Simulation summary

| Crystal | Symmetry | Functional | Average distance from Ge to the nearest atom [Å] |
|---|---|---|---|
| K2GeSeTe | P21/m | r²SCAN | 2.395 |